Computed values

Q: What does DFT (r2SCAN) give for C3 Ta3 W4 (space group P-3m1)?
A: The volume of the conventional unit cell (Z = 1) is 133.7 Å³.